formula; space group; case; functional; median mean free path of heat-carrying phonons [nm]; v_median of heat-carrying phonons [km/s]; median relaxation time of heat-carrying phonons [ps]
CdGaNO; #29; at 600 K; DFT-r2SCAN; 49; 2.4; 18